DFT results

tetragonal scheelite BiVO4, Cr incorporated on the vanadium sublattice
functional: HSE06
remark: further charges may be stable
trap level Et − Ev (+1/-1): 1.61 eV
trap depth Ec − Et (+1/-1): 1.68 eV

m-ZrO2, Al incorporated on the Zr sublattice
functional: r2SCAN with HSE06 band edges
remark: further charges may be stable
trap level Et − Ev (0/-1): 1.12 eV
trap depth Ec − Et (0/-1): 4.09 eV

C (space group Fd-3m), Gd on C's site
functional: HSE06
remark: 4f levels left out
trap level Et − Ev (+2/+1): 0.08 eV
trap depth Ec − Et (+2/+1): 5.23 eV
trap level Et − Ev (+1/0): 1.21 eV
trap depth Ec − Et (+1/0): 4.09 eV
trap level Et − Ev (0/-1): 2.39 eV
trap depth Ec − Et (0/-1): 2.91 eV

ordered Mg0.5Cd0.25Zn0.25O (space group I-42m, #121), Al incorporated on the Zn sublattice
functional: HSE06
remark: further charges may be stable
trap level Et − Ev (+1/0): 2.92 eV
trap depth Ec − Et (+1/0): 0.07 eV

Ba2Hf3O8 (space group C2/m), interstitial H
functional: DD-RSH-CAM
trap level Et − Ev (+1/-1): 5.05 eV
trap depth Ec − Et (+1/-1): 2.21 eV

BN (space group F-43m, #216), vacancy-Be pair (V_B–Be_B)
functional: r²SCAN
remark: Be_B–v_B(-3) may not be converged; Be_B–v_B can rearrange into a lower defect
trap level Et − Ev (-2/-3): 2.87 eV

InGa2Sb3 (space group Cc, #9), Mg incorporated on the In sublattice
functional: DD-RSH-CAM
trap level Et − Ev (0/-1): 0.01 eV
trap depth Ec − Et (0/-1): 0.72 eV

ZnO, vacancy-F pair (V_Zn–F_O)
functional: PBE0
trap level Et − Ev (+1/0): 0.73 eV
trap level Et − Ev (0/-1): 1.13 eV

Ti3GeO8 (space group C222, #21), F incorporated on the O sublattice, site 8l at 0.25 0.46 0.75
functional: HSE06
remark: further charges may be stable
trap level Et − Ev (+1/0): 3.74 eV
trap depth Ec − Et (+1/0): 0.22 eV

CaY2ZrO6 (space group R3, #146), O monovacancy, site 9b at 0.06 0.67 0.27
functional: HSE06
remark: further charges may be stable
trap level Et − Ev (-1/-2): 6.02 eV
trap depth Ec − Et (-1/-2): 0.21 eV

HfSiO4 (space group I41/amd), vacancy of Si next to interstitial H
functional: HSE06
remark: the host may rearrange around v_Si–H_i(0)
trap level Et − Ev (0/-3): 2.68 eV
trap depth Ec − Et (0/-3): 4.56 eV

ordered Hg0.25Cd0.75Te (space group P-4m2, #115), antisite Te on the Hg sublattice
functional: HSE06
trap level Et − Ev (+2/+1): 0.19 eV
trap depth Ec − Et (+2/+1): 0.92 eV
trap level Et − Ev (+1/0): 0.34 eV
trap depth Ec − Et (+1/0): 0.78 eV
trap level Et − Ev (0/-2): 1.00 eV
trap depth Ec − Et (0/-2): 0.12 eV

AgHg2GaS4 (space group I-42m, #121), Li incorporated on the Hg sublattice
functional: r2SCAN with HSE06 band edges
trap level Et − Ev (+1/0): 0.04 eV
trap depth Ec − Et (+1/0): 1.15 eV
trap level Et − Ev (0/-1): 0.16 eV
trap depth Ec − Et (0/-1): 1.03 eV

ordered CdTe0.25Se0.75 (space group R3m, #160), antisite Te on the Cd sublattice, site 3a at 0 0 0.49
functional: r2SCAN+rVV10 with HSE06 band edges
remark: further charges may be stable
trap level Et − Ev (+1/0): 0.11 eV
trap depth Ec − Et (+1/0): 0.80 eV

paratellurite (TeO2), Cl incorporated on the O sublattice
functional: HSE06
trap level Et − Ev (+1/-1): 3.10 eV
trap depth Ec − Et (+1/-1): 1.06 eV

NdEr3S6 (space group P21/m), Er on Nd's site
functional: r2SCAN with HSE06 band edges
remark: 4f levels left out
trap level Et − Ev (+2/0): 0.03 eV
trap depth Ec − Et (+2/0): 1.77 eV

Ba3P6O6N8 (space group P-3, #147), La incorporated on the Ba sublattice, site 1a at 0 0 0
functional: r2SCAN with HSE06 band edges
remark: further charges may be stable
trap level Et − Ev (+1/-1): 3.46 eV
trap depth Ec − Et (+1/-1): 2.56 eV

InGaZnO4 (space group P2/m), N on O's site next to a vacancy of Ga, an ordered alloy
functional: HSE06
remark: the host may rearrange around N_O–v_Ga(+2); the host may rearrange around N_O–v_Ga(+1)
trap level Et − Ev (+2/+1): 2.01 eV
trap depth Ec − Et (+2/+1): 0.97 eV

AgCuGa2O4 (space group P-6m2, #187), F incorporated on the O sublattice, site 2g at 0 0 0.18
functional: HSE06
trap level Et − Ev (+1/0): 1.58 eV
trap depth Ec − Et (+1/0): 0.06 eV

Cu2MgSiSe2S2 (space group Fmm2, #42), Zn incorporated on the Cu sublattice
functional: r2SCAN with HSE06 band edges
remark: further charges may be stable
trap level Et − Ev (+1/-1): 2.20 eV
trap depth Ec − Et (+1/-1): 0.21 eV

MgCd3Te4 (space group I-42m), Te vacancy
functional: r2SCAN+rVV10 with HSE06 band edges
trap level Et − Ev (+2/0): 0.91 eV
trap depth Ec − Et (+2/0): 1.10 eV

ordered Hg0.25Cd0.75Se (space group P-43m, #215), interstitial Se
functional: r2SCAN+rVV10 with HSE06 band edges
trap level Et − Ev (+2/+1): 0.24 eV
trap depth Ec − Et (+2/+1): 0.82 eV
trap level Et − Ev (+1/0): 0.31 eV
trap depth Ec − Et (+1/0): 0.76 eV

monoclinic HfO2, O-S pair (O_i–S_O)
functional: HSE06
remark: S_O–O_i(+6) has rearranged away from the named sites; S_O–O_i(+6) may not be converged; S_O–O_i(+4) has rearranged away from the named sites
trap level Et − Ev (+6/+4): 0.87 eV
trap depth Ec − Et (+6/+4): 4.82 eV

Ag3TaS4 (space group P-43m, #215), antisite Ta on the Ag sublattice
functional: DD-RSH-CAM
trap level Et − Ev (+2/+1): 0.35 eV
trap depth Ec − Et (+2/+1): 3.38 eV
trap level Et − Ev (+1/0): 1.41 eV
trap depth Ec − Et (+1/0): 2.31 eV
trap level Et − Ev (0/-1): 3.29 eV
trap depth Ec − Et (0/-1): 0.43 eV

wurtzite GaN (space group P63mc), As on N's site next to C on N's site
functional: HSE06
trap level Et − Ev (+3/+2): 0.09 eV
trap depth Ec − Et (+3/+2): 3.10 eV
trap level Et − Ev (+2/+1): 0.15 eV
trap depth Ec − Et (+2/+1): 3.04 eV
trap level Et − Ev (+1/0): 1.03 eV
trap depth Ec − Et (+1/0): 2.17 eV

ordered Hf0.5Zr0.5O2 (space group Pc, #7), vacancy-Al pair (V_O–Al_Hf), an ordered alloy
functional: r²SCAN
trap level Et − Ev (+2/+1): 0.01 eV
trap level Et − Ev (+1/0): 3.22 eV
trap level Et − Ev (0/-1): 3.55 eV
trap level Et − Ev (-1/-3): 4.70 eV

SrBiO2Br (space group Cmcm, #63), antisite O on the Br sublattice
functional: HSE06
trap level Et − Ev (+1/0): 1.34 eV
trap depth Ec − Et (+1/0): 2.91 eV
trap level Et − Ev (0/-1): 1.67 eV
trap depth Ec − Et (0/-1): 2.58 eV

zinc-blende GaAs (space group F-43m), interstitial Cl
functional: DD-RSH-CAM
trap level Et − Ev (+1/-1): 1.06 eV
trap depth Ec − Et (+1/-1): 0.46 eV

zinc-blende InP (space group F-43m), O on P's site next to O on P's site
functional: r²SCAN
trap level Et − Ev (+2/0): 0.39 eV

RuAl2 (space group Fddd, #70), Si incorporated on the Al sublattice
functional: HSE06
trap level Et − Ev (+1/0): 0.58 eV
trap depth Ec − Et (+1/0): 0.01 eV

K2TiO3 (space group Cmcm), Al on Ti's site
functional: HSE06
trap level Et − Ev (+1/0): 1.23 eV
trap depth Ec − Et (+1/0): 3.96 eV
trap level Et − Ev (0/-1): 1.52 eV
trap depth Ec − Et (0/-1): 3.67 eV

4H-SiC (space group P6_3mc, #186), vacancy-Mg pair (V_Si–Mg_Si)
functional: HSE06
remark: Mg_Si–v_Si(-3) can rearrange into a lower defect; Mg_Si–v_Si(-4) may not be converged; Mg_Si–v_Si can rearrange into a lower defect
trap level Et − Ev (-3/-4): 3.00 eV
trap depth Ec − Et (-3/-4): 0.14 eV